Q: What does PBE give for GeNiY [Pnma]?
A: The total magnetic moment is 0.00 μB per formula unit.

Task: estimate the r2SCAN result for Au$_3$HfSc$_2$ [P2$_1$/m].
Answer: total spin moment per formula unit 0.00 μB

Q: What does r2SCAN give for MnOsRuSb [F-43m]?
A: The total spin moment per formula unit is 0.00 μB.

Q: What does r2SCAN give for La$_2$O$_7$Pb$_2$ [Cmc2$_1$]?
A: The total spin moment per formula unit is 0.00 μB.

Task: estimate the PBEsol result for Ba$_3$Nb$_4$O$_{12}$ [P4/mmm].
Answer: total magnetic moment 0.00 μB per formula unit

Task: estimate the r2SCAN result for Al$_2$N$_4$Re [Fd-3m].
Answer: total magnetic moment per formula unit 1.00 μB

Task: estimate the r2SCAN result for Ba$_3$CoNbO$_7$ [Aea2].
Answer: net moment per formula unit 0.00 μB

Q: What does LDA give for B2 CuTi [Pm-3m] (remark: doubtful)?
A: The magnetic moment per formula unit is 0.56 μB.